Calculated properties

Measurements on Cr2CdS4 (Fd-3m) find a saturation moment per atom of 0.793 μB (spinel, single crystal, 4.2 K, vapor transport grown).
Task: estimate the revTPSS result for spinel Cr2CdS4.
Answer: magnetic moment per atom 0.86 μB/atom

Task: estimate the PBE0 result for Cs3TaO4 in P63mc.
Answer: magnetic moment per atom 0.00 μB/atom

Task: estimate the r2SCAN+rVV10 result for Th2S3-type Ti2O3.
Answer: magnetic moment per atom 0.00 μB/atom

Q: What does r2SCAN give for ordered GaTe0.5Se0.5 in R3m?
A: The magnetic moment per atom is 0.00 μB/atom.

Task: estimate the AM05 result for Fe4PtPd in F-43m (spins up-up-down-down).
Answer: magnetic moment per atom 0.00 μB/atom

Task: estimate the r2SCAN result for V3Ni4As4 in Pm.
Answer: magnetic moment per atom 0.14 μB/atom

Task: estimate the r2SCAN result for Cu2BaO3 in Cmmm.
Answer: magnetic moment per atom 0.00 μB/atom

Q: What does r2SCAN give for hexagonal WC?
A: The magnetic moment per atom is 0.00 μB/atom.

Task: estimate the r2SCAN result for MnCuBi2S5 in Cmc2_1.
Answer: magnetic moment per atom 0.44 μB/atom

Task: estimate the r2SCAN result for W2Si in Fddd.
Answer: magnetic moment per atom 0.00 μB/atom

Task: estimate the r2SCAN result for Mo2VCa2RbCs2O12 in Cc.
Answer: magnetic moment per atom 0.00 μB/atom

Task: estimate the r2SCAN result for AlIrO4 in Cmmm.
Answer: magnetic moment per atom 0.00 μB/atom